Q: What does optB86b-vdW give for TlKCl4 in I4_1/a, no. 88?
A: The magnetic moment is 0.00 μB/formula unit.

Task: estimate the r2SCAN+U result for Li2NiO2 in P-3m1.
Answer: magnetic moment 0.00 μB/formula unit

Q: What does r²SCAN give for K2NaAuH5 in I4/mcm?
A: The magnetic moment is 0.00 μB/formula unit.

Q: What does HSE give for Al3RuMn2 in P4/mmm, no. 123 (remark: another spin order may be lower)?
A: The magnetic moment is 7.64 μB/formula unit.

Task: estimate the r²SCAN result for ZnV2O4 in Fd-3m.
Answer: magnetic moment 0.00 μB/formula unit

Task: estimate the r2SCAN+rVV10 result for Zr2Te3I in P6_3mc, no. 186.
Answer: magnetic moment 0.89 μB/formula unit

Task: estimate the optB86b-vdW result for NiMnCl4 in P4/nbm, no. 125 (remark: another spin order may be lower).
Answer: magnetic moment 3.0 μB/formula unit

Q: What does r2SCAN+U give for Na3Cr2MoO6 in C2/m?
A: The magnetic moment is 3.0 μB/formula unit.